Task: estimate the r2SCAN+U, harmonic result for rhombohedral cadmium manganese oxide CdMnO<sub>2</sub> (R-3m) (element: O).
Answer: lowest phonon frequency ω<sub>min</sub> in r2SCAN+U (negative if imaginary, otherwise set to 0) 0 1/cm, highest r2SCAN+U phonon frequency 495 1/cm, average phonon frequency (r2SCAN+U) 243 1/cm, r2SCAN+U top-to-bottom frequency ratio of the first phonon gap (1 if gapless) 1, phonon zero-point energy E<sub>ZP</sub> from r2SCAN with a Hubbard U correction 45.1 meV atom⁻¹ and vibrational contribution to the entropy at T = 298 K from r2SCAN with a Hubbard U correction 103.2 J/(mol K)

Task: estimate the harmonic phonons (r2SCAN+U, with PBEsol+U's Born charges) result for delafossite CuFeO<sub>2</sub> (R-3m).
Answer: lowest phonon frequency ω<sub>min</sub> in r2SCAN+U (negative if imaginary, otherwise set to 0) 0 1/cm, highest r2SCAN+U phonon frequency 729 1/cm, average phonon frequency (r2SCAN+U) 327 1/cm, r2SCAN+U top-to-bottom frequency ratio of the first phonon gap (1 if gapless) 1.09, phonon zero-point energy E<sub>ZP</sub> from r2SCAN with a Hubbard U correction 60.8 meV atom⁻¹ and vibrational contribution to the entropy at T = 298 K from r2SCAN with a Hubbard U correction 88.4 J/(mol K)
In the lab, it shows a standard entropy of 88.9 J/(mol K) (298 K).